Calculated properties

Compound, Symmetry, Functional, Result
Sr3ZnO4, "Cmmm, orthorhombic", DFT (r2SCAN), volume of the unit cell (16 atoms) 250.0 Å³; volume per atom 15.62 Å³
Co3Ir2Si10, "R-3m, rhombohedral", DFT (PBEsol), "volume of the unit cell (hexagonal axes, 45 atoms) 609.6 Å³; volume per atom 13.55 Å³"
Co2Pt3, "I4/mmm, tetragonal", MACE-MPA-0 (machine-learned potential), volume of the unit cell (Z = 2) 139.9 Å³
Ba2Bi2O7, "Imma, orthorhombic", r2SCAN+D3(BJ), volume of the unit cell (Z = 4) 716.3 Å³
PbAs, "C2/m, monoclinic", rev-vdW-DF2, volume of the unit cell 729.3 Å³; number of formula units Z 12
Ga3Cu3SeS5, "P31m, trigonal", DFT (r2SCAN), volume of the unit cell 209.9 Å³; number of formula units Z 1
RbLiZnS2, F222, DFT (PBEsol), volume of the unit cell 417.1 Å³; number of formula units Z 4
CoIr2S5, P21/m, r2SCAN+rVV10, volume of the unit cell (Z = 2) 270.9 Å³
antifluorite dilithium sulfide, -, HSEsol, volume of the unit cell 179.5 Å³; number of formula units Z 4
CaHfV2O8, "I-4m2, tetragonal", DFT (PBEsol), volume of the unit cell 296.5 Å³; number of atoms in the cell 24
Ti2MoCu6, "P6/mmm, hexagonal", mBEEF, volume of the unit cell 114.8 Å³; number of atoms in the cell 9
cobalt monosilicide (CoSi), "Pnma, orthorhombic", DFT (r2SCAN), volume of the unit cell (8 atoms) 91.92 Å³
Ir2S3, Pbcn, revTPSS, volume of the unit cell (20 atoms) 313.4 Å³; volume per atom 15.67 Å³
Cs2Ni3Se4, "Fmmm, orthorhombic", r2SCAN+rVV10, volume of the unit cell 936.4 Å³; number of formula units Z 4; volume per atom 26.01 Å³
Li2CuH3, C2/c, DFT (r2SCAN), volume of the unit cell (Z = 8) 419.5 Å³
CsAg2BrCl2, "P2_1/m, monoclinic", r2SCAN+rVV10, volume of the unit cell 345.5 Å³; number of atoms in the cell 12
Sr2ScRuO6, "C2/m, monoclinic", DFT (r2SCAN), volume of the unit cell 253.4 Å³; number of formula units Z 2; volume per atom 12.67 Å³
V5Sb4, "I4/m, tetragonal", DFT (r2SCAN), volume of the unit cell 369.0 Å³; number of formula units Z 2; volume per atom 20.50 Å³
Hg3ZnS2Te2, "Amm2, orthorhombic", DFT (LDA), volume of the unit cell 438.8 Å³; number of formula units Z 2
Mg2Pd2In, "Immm, orthorhombic", DFT (r2SCAN), volume of the unit cell (Z = 2) 184.8 Å³
HgCdTe2, "R-3m, rhombohedral", PET-MAD-S 1.6 (machine-learned potential), volume of the unit cell (hexagonal axes) 341.3 Å³; number of atoms in the cell 12; volume per atom 28.44 Å³
Ba2CN2Cl2, C2/m, WC, volume of the unit cell 339.4 Å³; number of formula units Z 2
Ca6Zn5Sn, "Immm, orthorhombic", PET-MAD-S 1.6 (machine-learned potential), volume of the unit cell 603.2 Å³; number of atoms in the cell 24
Sr2Co2O5, Cm, r2SCAN+U, volume of the unit cell (Z = 2) 249.7 Å³
Pd4AlSb, "Pnma, orthorhombic", DFT (r2SCAN), volume of the unit cell 387.1 Å³; number of formula units Z 4; volume per atom 16.13 Å³
IrPb2, "Fm-3m, cubic", vdW-DF2, volume of the unit cell (12 atoms) 339.0 Å³
Pt4Rh2NiAl7, C2/m, DFT (PBEsol), volume of the unit cell 383.3 Å³; number of formula units Z 2
MgPt4Ag, F-43m, HISS, volume of the unit cell (Z = 4) 407.2 Å³
Pr2Sc3S6, "C2/m, monoclinic", r2SCAN+rVV10, volume of the unit cell 481.6 Å³; number of atoms in the cell 22; volume per atom 21.89 Å³
Sr2Ga, "Pnma, orthorhombic", r2SCAN+rVV10, volume of the unit cell (12 atoms) 422.3 Å³
calcium disilicide (CaSi2), "P4_132, cubic", DFT (PBE), volume of the unit cell (12 atoms) 259.3 Å³
CaPt, "P2_13, cubic", PET-MAD-S 1.6 (machine-learned potential), volume of the unit cell (Z = 4) 173.8 Å³